First-principles data

According to PBEsol, tetragonal AlIn₂P₂As in I4̄m2 has a unit cell volume (Z = 2) of 293.2 Å³.

At the GFN1-xTB (tight binding) level, monoclinic Ga₄PAs₂Sb in Cm shows a unit cell volume of 396.2 Å³ and a number of formula units Z of 2.

According to MS-PBEl, tetragonal RuCaC in P4/nmm has a conventional cell volume (6 atoms) of 116.3 Å³.

According to rSCAN, BaZnPH in P3m1 has a volume of the conventional unit cell of 78.04 Å³ and a number of formula units Z of 1.

According to PBE+D3(BJ), hexagonal GaTe in P6₃mc has a cell volume V of 478.1 Å³ and a number of atoms in the cell of 16.

At the MACE-MPA-0 (machine-learned potential) level, Ba2AgCu in R3m shows a conventional cell volume (hexagonal axes, 12 atoms) of 487.4 Å³.

According to HSE06, tetragonal Zn₃AuPdNi in I4/mmm has a unit-cell volume of 334.8 Å³ and a number of atoms in the cell of 24.

According to MACE-MPA-0 (machine-learned potential), orthorhombic TaScMg₂O₆ in Pmm2 has a cell volume (10 atoms) of 140.3 Å³.

According to PBE, trigonal PdNi₂ in P3̄m1 has a volume of the unit cell of 37.83 Å³, a number of formula units Z of 1 and a volume per atom of 12.61 Å³.

At the r2SCAN level, Ni8AlGe2 in C2/m shows a cell volume V (Z = 2) of 248.2 Å³.

At the r2SCAN level, tetragonal Al₂Fe₂Si₃ in P4₂ shows a unit-cell volume of 198.7 Å³ and a number of atoms in the cell of 14.

At the vdW-DF3-opt2 level, P2Se2S in Cmc21 shows a cell volume V (20 atoms) of 490.8 Å³.